DFT results

| Crystal | Space group | Theory | Result |
|---|---|---|---|
| tetragonal SiS2 | I-42d | DFT (LDA) | unit-cell volume 248.6 Å³; number of atoms in the cell 12; volume per atom 20.72 Å³ |
| HfZrN2 | R-3m | PET-OMat-S (machine-learned potential) | unit-cell volume (hexagonal axes, 12 atoms) 142.9 Å³ |
| Ru3Co5 | Pmm2 | DFT-r2SCAN | cell volume V (Z = 1) 95.41 Å³ |
| strontium tellurate | Pbcn | DFT-r2SCAN | volume of the unit cell (24 atoms) 369.4 Å³ |
| YMg2Ni | Cmcm | DFT-r2SCAN | cell volume (16 atoms) 330.6 Å³; volume per atom 20.66 Å³ |
| PbCdSSe | R3m | DFT-PBEsol | unit-cell volume (hexagonal axes) 367.9 Å³; number of atoms in the cell 12 |
| TiMoSe4 | C2/m | r²SCAN+D3(BJ) | volume of the conventional unit cell 506.6 Å³; number of atoms in the cell 24 |
| ordered W0.5Mo0.5 | Imma | DFT-PBEsol | unit-cell volume 124.2 Å³; number of atoms in the cell 8; volume per atom 15.53 Å³ |
| AuAsO4 | I-4 | PET-MAD-S 1.6 (machine-learned potential) | unit cell volume 161.6 Å³; number of formula units Z 2 |
| LiAgC2 | P-6m2 | DFT-HSE06 | unit cell volume (4 atoms) 67.77 Å³ |
| Ta3W3N4 | P4mm | DFT-PBE | volume of the unit cell 117.8 Å³; number of atoms in the cell 10 |
| B2 PdCu | Pm-3m | EAM (force field) | unit-cell volume 27.31 Å³; number of formula units Z 1 |